First-principles data

According to r2SCAN, Sn4Ge7Si (P3m1, #156) ((0001) biaxial strain, ε∥ = -3%, ε⊥ = 0) has a lowest zone-centre optic mode frequency (negative when imaginary) of 25.45 cm-1. At the r2SCAN+rVV10 level, Au2Ir2Te5 (Pm) shows an E_form of -0.22 eV atom⁻¹. According to r2SCAN, NiCu3Ga2 (C2/m, #12) has a volume-normalized absorption cross section of a small nanosphere in water (400–700 nm) of 18 μm²/μm³ and a volume-normalized absorption cross section of a small nanosphere in water (700–1350 nm) of 4.5 μm²/μm³. According to r2SCAN, Ca3Hg2In (P4/mmm, #123) has a mean Ca Bader volume of 15.2 Å3, a mean Hg Bader volume of 38.2 Å3 and a mean In Bader volume of 40.7 Å3. At the r2SCAN+U level, Ni2FeGeO6 (P1, #1) shows an electron effective mass for density of states calculations of 6.5 m0, an effective density of states in the conduction band at 300 K of 4.2e+20 cm⁻³, an energy separation to the next conduction band of the same spin of 1.38 eV, a hole effective mass mp* of 4.7 m0, a hole DOS mass mdh of 6.6 m0 and a valence-band effective DOS at 300 K of 4.3e+20 cm⁻³. At the r2SCAN+rVV10 with dielectric-dependent hybrid r2SCAN band edges level, a zinc-blende AlSb(111)A/cubic InP(111)B stack, coincidence cell 4 (remark: not checked against measurements) shows a valence-band offset (AlSb minus InP) of 0.78 eV and a conduction-band offset (AlSb minus InP) of 0.92 eV. According to PBEsol, BiRhF6 (R-3, #148) (remark: doubtful) has a length of lattice vector a of 5.263 Å. At the HSE06 level, W(PO4)F (C2/c, #15) shows a calculated minimum vertical gap between the valence and conduction bands of 2.09 eV.